compound & symmetry & method & result \\
\hline
Na2AuH5 & I4mm & r²SCAN & first-neighbor distance r(Au–H) 1.63 Å; first-neighbor distance r(Na–H) 2.53 Å \\
Ba₂GdCl₇ & P2₁/c, No. 14 & r2SCAN+rVV10 & first-neighbor distance r(Gd–Cl) 2.69 Å; first-neighbor distance r(Ba–Cl) 3.08 Å \\
Cs3InGa8 & I-4m2 & r²SCAN & nearest-neighbour spacing d(Ga–Ga) 2.44 Å; first-neighbor distance r(In–Ga) 2.73 Å; first-neighbor distance r(Cs–Ga) 3.76 Å; nearest-neighbour spacing d(Cs–Cs) 3.78 Å \\
Y4RhPd2 & R-3m & r²SCAN & first-neighbor distance r(Y–Pd) 2.97 Å; first-neighbor distance r(Y–Rh) 2.98 Å \\
Y₂Pd₅Au & Pbam, No. 55 & r²SCAN & first-neighbor distance r(Y–Pd) 2.87 Å; first-neighbor distance r(Pd–Au) 2.88 Å \\
Pt₃Sb & I4/mmm, No. 139 & r²SCAN & nearest-neighbour spacing d(Pt–Pt) 2.78 Å; first-neighbor distance r(Pt–Sb) 2.79 Å \\
Sc3Co2Ni7 & R-3m & r²SCAN & nearest-neighbour spacing d(Ni–Ni) 2.38 Å; first-neighbor distance r(Co–Ni) 2.39 Å; first-neighbor distance r(Sc–Ni) 2.73 Å; first-neighbor distance r(Sc–Co) 2.76 Å \\
Ca₂Pd₅Cu₅ & Pmmm, No. 47 & r²SCAN & nearest-neighbour spacing d(Cu–Cu) 2.51 Å; first-neighbor distance r(Pd–Cu) 2.59 Å; first-neighbor distance r(Ca–Pd) 2.88 Å \\
La₅Rh₄Si₁₀ & P4/mbm, No. 127 & r²SCAN & first-neighbor distance r(Rh–Si) 2.39 Å; nearest-neighbour spacing d(Si–Si) 2.44 Å; first-neighbor distance r(La–Si) 3.04 Å \\
C₁₂H₂₄Ca₂CoN₆O₂₄ & P-1, No. 2 & r2SCAN+U+rVV10 & first-neighbor distance r(Ca–O) 2.33 Å \\
Cs3I2F & Cmcm & r2SCAN+rVV10 & first-neighbor distance r(Cs–F) 2.78 Å; first-neighbor distance r(Cs–I) 3.85 Å \\
FrK₅F₆ & C2/m, No. 12 & r²SCAN & first-neighbor distance r(K–F) 2.56 Å; first-neighbor distance r(Fr–F) 2.92 Å \\